First-principles data

Within GGA-PBEsol, tetragonal Ga₄PbSn₃ in I-42m is found to have a unit cell volume (16 atoms) of 371.2 Å³.